Computed values

With LC-ωPBE, we obtain for MgZnSiO4 (No. 36) a unit-cell volume of 244.6 Å³ and a number of atoms in the cell of 28.